1. trigonal Hf3P4V (P3m1): r2SCAN+rVV10 (remark: other calculations of this phase find no net moment) magnetic moment per formula unit 1.60 μB
2. monoclinic Pd4Pt3 (C2/m): DFT-r2SCAN net magnetic moment 0.00 μB/formula unit